PET-OMat-S (machine-learned potential) predicts that L12 Pd₃Ti in Pm3̄m has a volume of the unit cell (4 atoms) of 60.36 Å³ and a volume per atom of 15.09 Å³. DFT (r2SCAN) gives CsGeBr₃ in Amm2 a volume of the unit cell (Z = 2) of 358.9 Å³. rSCAN predicts that AlGa in R3̄m (remark: doubtful: the k-mesh, or the interpolation on it, may be too coarse) has a volume of the unit cell (hexagonal axes) of 100.3 Å³ and a number of formula units Z of 3. DFT (r2SCAN) gives TlSrCO₃F in P6̄m2 a volume of the unit cell (Z = 1) of 115.4 Å³. DFT (PBEsol) predicts that KI₂ in P1̄ has a volume of the unit cell (Z = 2) of 276.5 Å³. WC gives rock-salt NaBr a volume of the unit cell (8 atoms) of 211.3 Å³. DFT (r2SCAN) gives B2Al2NAsP2 in C2 a volume of the unit cell (16 atoms) of 220.1 Å³. DFT (PBEsol) predicts that Ga₂CuPd₃ in P4/mmm has a volume of the unit cell of 82.86 Å³ and a number of atoms in the cell of 6. DFT-LDA gives Ti₂RbCP in P4mm a volume of the unit cell of 109.4 Å³, a number of formula units Z of 1 and a volume per atom of 21.88 Å³. rev-vdW-DF2 predicts that VRe₂S₄Te₂ in P3m1 has a volume of the unit cell (9 atoms) of 188.2 Å³. DFT (PBEsol) predicts that CoTi in Pm3̄m has a volume of the unit cell of 25.46 Å³ and a number of atoms in the cell of 2. EAM (force field) predicts that WPt2 in Cmcm has a volume of the unit cell of 194.8 Å³ and a number of formula units Z of 4.